First-principles data

We ran r2SCAN+rVV10 on calcite-type ScBO3 and found that its unit cell volume (hexagonal axes) is 298.2 Å³, its number of formula units Z is 6 and its volume per atom is 9.940 Å³.
We ran OFR2 on InNi2 (space group Fd-3m) and found that its unit-cell volume (Z = 8) is 322.1 Å³.